Computed values

[r2SCAN] V5S4 (I4/m, No. 87): convex hull distance ΔE_hull = 96 meV atom⁻¹, atomization energy per atom = 4.99 eV per atom, electronic DOS g(EF) = 0.29 per eV per atom, bare Sommerfeld coefficient = 6.12 mJ/(mol K²), ρ = 4.77 g cm⁻³